Simulation summary

1. Rh-In compound RhIn2 (space group P4/mmm), (100) surface, outermost layer half a layer of In, subsurface RhIn: r²SCAN direction-averaged surface stress (tensile positive) 2.0 N/m
2. Mn3CoRh2As3 (manganese cobalt rhodium arsenide) (space group Amm2): r²SCAN average Bader charge of Mn 0.94 e, average Bader charge of Co 0.06 e, average Bader charge of Rh -0.48 e, average Bader charge of As -0.64 e
3. C16H12N2O4PbS (space group P-1): r2SCAN+rVV10 shortest H–C bond length 1.08 Å, shortest C–O bond length 1.25 Å, shortest N–C bond length 1.32 Å, C–C nearest-neighbor distance 1.36 Å, shortest C–S bond length 1.80 Å, shortest Pb–O bond length 2.33 Å
4. cubic In2O3(100) deposited on tetragonal Rb2CaH4(001): r2SCAN+rVV10 shortest film–substrate distance 1.81 Å
5. CeGaSbO6 (space group P312), temperature: 300, grain: 20, mass of: Ce, mass: 40.0: Boltzmann equation in r2SCAN, with Ce's mass set to 40 wave-like tunneling fraction of the lattice thermal conductivity at 300 K from the Boltzmann transport equation in r2SCAN with the mass of one element altered 3.28 %, r2SCAN BTE 4ph share of heat-carrying phonon scattering at T = 300 K with mass substitution on one element 2.6 %, Λ_50 at 300 K (phonon BTE, r2SCAN, mass of one element changed) 46.6 nm, BTE-calculated LTC along the a axis at 300 K using r2SCAN with one element assigned a different mass 11.58 W/(m·K), κ_l,b (300 K, BTE, r2SCAN, mass substitution on one element) 11.58 W/(m·K), phonon thermal conductivity in the c direction at 300 K from the BTE with r2SCAN force constants and one element assigned a different mass 9.69 W/(m·K)
6. Y-Ag compound Y5Ag (space group C2/m): r²SCAN C11 84.6 GPa, C12 25.4 GPa, C13 22.7 GPa, C22 88.5 GPa, C23 28.9 GPa, C33 65.7 GPa
7. Cu-Au-Zn compound Cu4AuZn (space group P6/mmm): r²SCAN L* 86, CIELAB a* 5, CIELAB yellow-blue coordinate b* 12, chroma C* 13
8. Sr-Mg-Zr-Pt compound SrMgZrPt2 (space group I-4m2): r²SCAN bare Drude plasma energy 3.20 eV, minimum unscreened plasma energy over polarizations 3.06 eV, lowest-energy plasmon 10.69 eV, total solar absorptance of an opaque surface 50 %, luminous transmittance of a 10 nm thick film 39 %, hyperbolic window width 0.00 eV